Simulation summary

| Formula | Space group | Theory | Field gradient Vzz (Cd) [×10²¹ V/m²] | Field gradient's asymmetry (Cd) | Field gradient Vzz (Ga) [×10²¹ V/m²] | Field gradient's asymmetry (Ga) | Quadrupole coupling size (Ga) [MHz] | Highest NQR line (Ga) [MHz] |
|---|---|---|---|---|---|---|---|---|
| Cd2Ga3CrO8 | R-3m | r2SCAN+U | -0.63 | 0.00 | -3.81 | 0.05 | 15.8 | 7.88 |